Simulation summary

Calculations on tetragonal CeAlSn (No. 109) with GGA-PBEsol (remark: another spin order may be lower) yield a total spin moment per formula unit of 1.01 μB. With r²SCAN, we obtain for BaPtF6 (R-3) a magnetic moment of 0.00 μB per formula unit. Calculations on NiTiO(PO4) (C2/c) with r²SCAN+U yield a total spin moment of 3.00 μB/formula unit. With r²SCAN+U, we obtain for monoclinic BaMgVF$_6$ (No. 5) a net moment per formula unit of 0.00 μB. Calculations on hexagonal Co$_3$Pd (No. 187) with LDA yield a magnetic moment per formula unit of 5.16 μB. Calculations on tetragonal CoPd$_8$ (No. 139) with vdW-DF2 yield a magnetic moment of 4.70 μB per formula unit. With r²SCAN+rVV10, we obtain for hexagonal TaCr$_2$AlC$_2$ (No. 194) (remark: other calculations of this phase find no net moment) a magnetic moment per formula unit of 3.85 μB. Calculations on triclinic Mn$_{16}$PtCr$_7$O$_{32}$ (No. 2) with HSE (remark: the magnetic order is undecided) yield a net magnetic moment of 4.00 μB/formula unit. With r²SCAN, we obtain for hexagonal YRu$_3$P$_2$ (No. 191) a magnetic moment of 0.00 μB/formula unit. Calculations on monoclinic Cu$_5$Ge (No. 12) with r²SCAN yield a net magnetic moment of 0.00 μB per formula unit. Calculations on Zn24Be7SnTe32 (P-43m) with HSEsol yield a net moment per formula unit of 0.00 μB. With r²SCAN+rVV10, we obtain for orthorhombic TiAu$_5$ (No. 65) (remark: another spin order may be lower) a net magnetic moment per f.u. of 0.99 μ_B. Calculations on SrV3O8 (C2/m) with r²SCAN yield a net magnetic moment of 1.00 μB per formula unit. With GGA-PBE, we obtain for orthorhombic Sb$_2$O$_3$ (antimony trioxide) (No. 34) a magnetic moment per formula unit of 0.00 μB. With r²SCAN, we obtain for Y5Pd2Sb (I4/mcm) a magnetic moment of 0.00 μB/formula unit. With r²SCAN, we obtain for monoclinic Mg$_{16}$Cr$_7$PN$_{24}$ (No. 6) (remark: the magnetic order is undecided) a total magnetic moment per formula unit of 7.00 μB. With HSE06+D3(BJ), we obtain for triclinic C$_{14}$H$_{16}$Cu$_2$N$_8$S$_4$ (No. 2) (remark: other calculations of this phase find no net moment) a total magnetic moment per formula unit of 2.00 μB. With HSE, we obtain for tetragonal MnCuPt$_8$ (No. 83) (remark: not the ground state) a net moment per formula unit of 7.57 μB. Calculations on rhombohedral Tl$_2$Ge$_2$S$_3$ (No. 166) with vdW-DF3-opt2 yield a net magnetic moment of 0.00 μB per formula unit. With r²SCAN, we obtain for tetragonal VCrNi$_4$Be$_2$ (No. 123) a magnetic moment per formula unit of 1.6 μB. Calculations on tetragonal FePd$_4$Zn$_3$ (No. 123) with r²SCAN yield a total spin moment per formula unit of 0.00 μB. With r²SCAN, we obtain for AuRhTeO6 (#163) a magnetic moment of 0.00 μB per formula unit. With vdW-DF-cx, we obtain for tetragonal Cu$_3$NbSe$_4$ (copper niobium selenide) (No. 111) a total magnetic moment of 0.00 μB/formula unit. With GGA-PBEsol, we obtain for triclinic Ce$_6$Si$_4$S$_{17}$ (No. 2) a magnetic moment of 6.00 μB/formula unit. Calculations on NiAs-type ScTe (P63/mmc) with GGA-PBEsol yield a total magnetic moment of 0.00 μB per formula unit. With r²SCAN, we obtain for rhombohedral Ti$_4$V$_3$C$_2$N$_5$ (No. 166) a magnetic moment per formula unit of 0.00 μB. Calculations on monoclinic SrSO$_4$·2H$_2$O (No. 15) with r²SCAN+rVV10 yield a net moment per formula unit of 0.00 μB. Calculations on tetragonal LuOsGe (No. 139) with r²SCAN yield a net moment per formula unit of 0.00 μB. Calculations on cubic CoRh$_7$ (No. 225) with r²SCAN (remark: not the ground state) yield a magnetic moment of 4.17 μB/formula unit. Calculations on Be5Sb2SiTe4 (P-4m2) with r²SCAN+rVV10 yield a net moment of 0.00 μB/formula unit. Calculations on magnesium aluminate spinel (No. 227) with r²SCAN+rVV10 yield a total spin moment of 0.00 μB/formula unit. With HSE, we obtain for monoclinic CdGeO$_3$ (cadmium metagermanate) (No. 15) a magnetic moment of 0.00 μB/formula unit.